PBEsol predicts that SrCa₃Pd₄Ag₄ (Pmm2) has a unit cell volume of 239.1 Å³ and a number of formula units Z of 1.
PBEsol gives Sc₃Ti₃In₂ (Amm2) a volume of the conventional unit cell (Z = 2) of 315.9 Å³.
r2SCAN predicts that SrMg₂ Laves phase has a unit cell volume (12 atoms) of 376.9 Å³.
PET-MAD-S 1.6 (machine-learned potential) predicts that Y₃Sc₃AsTe₅ (Cm) has a volume of the conventional unit cell (24 atoms) of 643.6 Å³ and a volume per atom of 26.82 Å³.
PBE predicts that CuCo2O3 (I4/mmm) (remark: not the ground state) has a cell volume of 118.2 Å³ and a number of formula units Z of 2.
r2SCAN+D3(BJ) predicts that C6H6B2F2O4 (P-1) has a unit cell volume of 180.0 Å³ and a number of formula units Z of 1.
PBE gives Li₂In₃Sn₂Pb (Pmmm) a unit-cell volume (8 atoms) of 199.5 Å³.
PBEsol gives Cu₃Al (I4/mmm) a unit-cell volume of 95.92 Å³ and a number of formula units Z of 2.
r2SCAN predicts that YMgCu₄ (F-43m) has a conventional cell volume (24 atoms) of 368.4 Å³.
PBE predicts that Mn₂Si (P-3m1) has a cell volume V of 67.32 Å³ and a number of formula units Z of 2.
HSE06 gives rocksalt zirconium nitride a cell volume V of 95.00 Å³, a number of atoms in the cell of 8 and a volume per atom of 11.88 Å³.
LDA predicts that Sn2Si5C (Cmm2) has a volume of the unit cell (Z = 2) of 313.0 Å³ and a volume per atom of 19.56 Å³.
r2SCAN gives La₃N₂Br (P6₃/mmc) a unit-cell volume (12 atoms) of 262.6 Å³.
PET-MAD-S 1.6 (machine-learned potential) gives silver (Fm-3m) a unit-cell volume (4 atoms) of 69.85 Å³.
r2SCAN predicts that Mg₃(BO₃)(OH)₂F (Pm) has a unit cell volume of 216.2 Å³ and a number of formula units Z of 2.
BEEF-vdW predicts that LiYbCu₂P₂ (P-3m1) has a unit cell volume of 89.41 Å³, a number of atoms in the cell of 6 and a volume per atom of 14.90 Å³.
r2SCAN+SOC predicts that C₃H₉Br₂IS (C2/c) has a cell volume of 2016 Å³ and a number of atoms in the cell of 128.
LDA gives PtNi₂Si₃ (P-4m2) a volume of the unit cell of 79.83 Å³ and a number of formula units Z of 1.
PBEsol predicts that indium oxide (C2/m) has a conventional cell volume of 367.5 Å³ and a number of atoms in the cell of 30.
PBE0 gives Li₁₄MnN₅ (Cmmm) a cell volume V (Z = 2) of 436.8 Å³.
r2SCAN gives Ir3Si (Cmcm) a unit cell volume of 224.3 Å³ and a number of atoms in the cell of 16.
PBEsol gives TaSi (Cmcm) a cell volume (Z = 4) of 120.0 Å³.
r2SCAN+rVV10 predicts that CdBe4Te5 (I-4m2) has a unit cell volume of 491.4 Å³ and a number of atoms in the cell of 20.
vdW-DF3-opt2 gives Sn₃Ta₂S₄ (R-3m) a volume of the conventional unit cell (hexagonal axes) of 582.1 Å³ and a number of formula units Z of 3.